DFT results

[r²SCAN] MgPd2Al (Fm-3m, cubic) (remark: doubtful): mean Fermi velocity ⟨vF⟩ = 9.538 10⁵ m/s